Simulation summary

| compound | space group | functional | result |
|---|---|---|---|
| Sc3IrPd2Sn3 | P-62m | r2SCAN | D(E_F) with spin-orbit interaction 0.34 per eV per atom |
| MgGa6Sn | Amm2, orthorhombic | r2SCAN | D(E_F) with spin-orbit interaction 0.36 per eV per atom |
| La5Pb3 | P63/mcm | r2SCAN | D(E_F) with spin-orbit interaction 0.53 per eV per atom |
| YTaSn | P4/nmm, tetragonal | r2SCAN | D(E_F) with spin-orbit interaction 0.40 per eV per atom |
| Ta3WMo2 | P4/mmm, tetragonal | r2SCAN | D(E_F) with spin-orbit interaction 0.66 per eV per atom |
| Y2Pt2Al | C2/c, monoclinic | r2SCAN | D(E_F) with spin-orbit interaction 0.69 per eV per atom; cohesive energy E_c including the spin-orbit interaction 5.63 eV atom⁻¹ |
| NiRuTeO6 | P-31c | r2SCAN+U | D(E_F) with spin-orbit interaction 0.12 per eV per atom |
| Sr2IrPtN | P4/mmm, tetragonal | r2SCAN | D(E_F) with spin-orbit interaction 0.20 per eV per atom |
| CeGdPt6 | P4/mmm, tetragonal | r2SCAN | D(E_F) with spin-orbit interaction 0.43 per eV per atom |
| ScPtCu2 | Pmmn, orthorhombic | r2SCAN | D(E_F) with spin-orbit interaction 0.41 per eV per atom; cohesive energy E_c including the spin-orbit interaction 4.84 eV atom⁻¹ |
| HfTi6Nb | Amm2, orthorhombic | r2SCAN | D(E_F) with spin-orbit interaction 1.01 per eV per atom; cohesive energy E_c including the spin-orbit interaction 4.96 eV atom⁻¹ |
| Zn2Ga2Sn | I4/mmm | r2SCAN | D(E_F) with spin-orbit interaction 0.36 per eV per atom |